We ran r²SCAN+U on La2NiRhO6 (space group C2/m) and found that its elastic constant (C11) is 250 GPa, its elastic constant (C12) is 118 GPa, its elastic constant (C13) is 150 GPa, its elastic constant (C22) is 273 GPa, its elastic constant (C23) is 126 GPa and its elastic constant (C33) is 255 GPa.
When Ni2P3O10 (space group P21/m, #11) is calculated with r²SCAN+U, the elastic constant (C46) is 1.4 GPa.
We ran DFT (r2SCAN) on perovskite GdScO3 and found that its elastic constant (C11) is 326 GPa, its elastic constant (C12) is 122 GPa, its elastic constant (C13) is 130 GPa, its elastic constant (C22) is 249 GPa, its elastic constant (C23) is 115 GPa and its elastic constant (C33) is 298 GPa.
We ran DFT (r2SCAN) on HfNiP (space group Pnma) and found that its elastic constant (C11) is 320 GPa, its elastic constant (C12) is 146 GPa, its elastic constant (C13) is 129 GPa, its elastic constant (C22) is 331 GPa, its elastic constant (C23) is 158 GPa and its elastic constant (C33) is 304 GPa.
We ran DFT (r2SCAN) on Ag2PdP2O7 (space group C2/c, #15) and found that its elastic constant (C46) is -4.0 GPa.
We ran DFT (r2SCAN) on PtGeAs (space group P21/c, #14) and found that its elastic constant (C44) is 70.7 GPa, its elastic constant (C55) is 70.0 GPa, its elastic constant (C66) is 92.1 GPa, its elastic constant (C15) is 10.1 GPa, its elastic constant (C25) is -17.0 GPa and its elastic constant (C35) is -35.3 GPa.
When Mg5Pd2Ga5 (space group C2/m, #12) is calculated with DFT (r2SCAN), the elastic constant (C46) is 15.8 GPa.
When La2Ni3AuSi4 (space group P-4m2, #115) is calculated with DFT (r2SCAN), the elastic constant (C11) is 225 GPa, the elastic constant (C12) is 60.1 GPa, the elastic constant (C13) is 97.7 GPa, the elastic constant (C33) is 208 GPa, the elastic constant (C44) is 90.1 GPa and the elastic constant (C66) is 45.3 GPa.
We ran DFT (r2SCAN) on ordered W0.5Mo0.5 (space group P-1, #2) and found that its elastic constant (C24) is -0.1 GPa, its elastic constant (C25) is -0.3 GPa, its elastic constant (C26) is -8.2 GPa, its elastic constant (C34) is -0.3 GPa, its elastic constant (C35) is 0.5 GPa and its elastic constant (C36) is -17.8 GPa.
When CoCr2GeO6 (space group R3, #146) is calculated with r²SCAN+U, the elastic constant (C15) is 3.8 GPa.
When Ti3Pt4Si4 (space group Immm) is calculated with DFT (r2SCAN), the elastic constant (C44) is 66.4 GPa, the elastic constant (C55) is 79.0 GPa and the elastic constant (C66) is 88.1 GPa.
When MgMnSiO4 (space group Pnma) is calculated with r²SCAN+U, the elastic constant (C44) is 69.7 GPa, the elastic constant (C55) is 61.9 GPa and the elastic constant (C66) is 45.8 GPa.
We ran DFT (r2SCAN) on HfTi2Ni9 (space group P4/mmm) and found that its elastic constant (C11) is 312 GPa, its elastic constant (C12) is 155 GPa, its elastic constant (C13) is 156 GPa, its elastic constant (C33) is 310 GPa, its elastic constant (C44) is 123 GPa and its elastic constant (C66) is 122 GPa.
We ran r²SCAN+rVV10 on ordered CaAs0.5P0.5 (space group P3m1, #156) and found that its elastic constant (C11) is 108 GPa, its elastic constant (C12) is 44.2 GPa, its elastic constant (C13) is 14.7 GPa, its elastic constant (C33) is 113 GPa, its elastic constant (C44) is 30.5 GPa and its elastic constant (C14) is -2.8 GPa.
When monoclinic CsHSO4 is calculated with DFT (r2SCAN), the elastic constant (C11) is 37.8 GPa, the elastic constant (C12) is 9.5 GPa, the elastic constant (C13) is 12.8 GPa, the elastic constant (C22) is 32.3 GPa, the elastic constant (C23) is 16.9 GPa and the elastic constant (C33) is 25.6 GPa.
We ran r²SCAN+rVV10 on BaCaZnAs2 (space group Cmc21, #36) and found that its elastic constant (C44) is 24.0 GPa, its elastic constant (C55) is 34.8 GPa and its elastic constant (C66) is 47.2 GPa.
When K2BiF5 (space group Pnma, #62) is calculated with DFT (r2SCAN), the elastic constant (C44) is 17.3 GPa, the elastic constant (C55) is 10.9 GPa and the elastic constant (C66) is 18.5 GPa.
We ran r²SCAN+rVV10 on SbTe2 (space group Cmce, #64) and found that its elastic constant (C11) is 79.5 GPa, its elastic constant (C12) is 32.6 GPa, its elastic constant (C13) is 53.0 GPa, its elastic constant (C22) is 52.9 GPa, its elastic constant (C23) is 23.9 GPa and its elastic constant (C33) is 56.2 GPa.
When WPd2 (space group Immm) is calculated with DFT (r2SCAN), the elastic constant (C11) is 452 GPa, the elastic constant (C12) is 220 GPa, the elastic constant (C13) is 118 GPa, the elastic constant (C22) is 365 GPa, the elastic constant (C23) is 207 GPa and the elastic constant (C33) is 454 GPa.
When wurtzite-derived β-CuGaO2 is calculated with DFT (r2SCAN), the elastic constant (C44) is 0.4 GPa, the elastic constant (C55) is 12.1 GPa and the elastic constant (C66) is 7.2 GPa.
We ran DFT (r2SCAN) on Mg4PdZn (space group I422, #97) and found that its elastic constant (C11) is 77.7 GPa, its elastic constant (C12) is 69.9 GPa, its elastic constant (C13) is 36.1 GPa, its elastic constant (C33) is 123 GPa, its elastic constant (C44) is 31.3 GPa and its elastic constant (C66) is 35.6 GPa.
When Ba5PI5 (space group C2/m, #12) is calculated with r²SCAN+rVV10, the elastic constant (C11) is 40.9 GPa, the elastic constant (C12) is 3.4 GPa, the elastic constant (C13) is 15.8 GPa, the elastic constant (C22) is 70.8 GPa, the elastic constant (C23) is 5.1 GPa and the elastic constant (C33) is 44.9 GPa.
We ran DFT (r2SCAN) on Hf3AuN (space group Cmcm, #63) and found that its elastic constant (C44) is 90.3 GPa, its elastic constant (C55) is 101 GPa and its elastic constant (C66) is 95.6 GPa.
We ran DFT (r2SCAN) on MnCoNi2 (space group P4/mmm, #123) and found that its elastic constant (C11) is 224 GPa, its elastic constant (C12) is 134 GPa, its elastic constant (C13) is 152 GPa, its elastic constant (C33) is 254 GPa, its elastic constant (C44) is 131 GPa and its elastic constant (C66) is 116 GPa.